{"compound": "rhombohedral TeSe2", "space_group": "No. 166", "method": "HSE06 with spin–orbit coupling", "a-axis electrical conductivity per relaxation time σ/τ of the undoped material at 300 K [×10¹⁸ per Ω m s]": 0.017, "a-axis electrical conductivity per relaxation time σ/τ of the undoped material at 600 K [×10¹⁸ per Ω m s]": 0.57, "a-axis electrical conductivity per relaxation time σ/τ of the undoped material at 900 K [×10¹⁸ per Ω m s]": 2.3, "ratio of c-axis electrical conductivity to relaxation time at 300 K without doping [×10¹⁸ per Ω m s]": 0.013, "ratio of c-axis electrical conductivity to relaxation time at 600 K without doping [×10¹⁸ per Ω m s]": 0.33, "ratio of c-axis electrical conductivity to relaxation time at 900 K without doping [×10¹⁸ per Ω m s]": 1.1}
{"compound": "delafossite copper aluminum oxide", "space_group": "No. 166", "system": "substitutional tungsten impurity at the aluminum site, 1/13 substitution", "method": "DFT-r2SCAN", "energy of substitution [eV]": 6.23}